We ran r2SCAN+rVV10 on monoclinic BiLaK2Te4 in P2/m, No. 10 (T/K = 300) and found that its single-grain lattice thermal conductivity κ_l (a axis, 100 nm grain) is 1.1 W/(m·K), its lattice thermal conductivity along the b axis within a single 100 nm grain is 1.5 W/(m·K) and its grain-interior phonon thermal conductivity parallel to c at 100 nm grain size is 0.87 W/(m·K).
We ran r²SCAN on monoclinic MoCa3O6 in P21/c, No. 14 (T/K = 300) and found that its single-grain lattice thermal conductivity κ_l (a axis, 100 nm grain) is 1.9 W/(m·K), its lattice thermal conductivity along the b axis within a single 100 nm grain is 2.0 W/(m·K) and its grain-interior phonon thermal conductivity parallel to c at 100 nm grain size is 2.0 W/(m·K).
When monoclinic CoBaTeO6 in C2, No. 5 (T/K = 300) is calculated with r2SCAN+U, the single-grain lattice thermal conductivity κ_l (a axis, 100 nm grain) is 5.6 W/(m·K), the lattice thermal conductivity along the b axis within a single 100 nm grain is 4.7 W/(m·K) and the grain-interior phonon thermal conductivity parallel to c at 100 nm grain size is 2.6 W/(m·K).
When orthorhombic SrBa4S5 in Immm, No. 71 (T/K = 600) is calculated with r2SCAN+rVV10, the single-grain lattice thermal conductivity κ_l (a axis, 100 nm grain) is 1.7 W/(m·K), the lattice thermal conductivity along the b axis within a single 100 nm grain is 1.6 W/(m·K) and the grain-interior phonon thermal conductivity parallel to c at 100 nm grain size is 1.3 W/(m·K).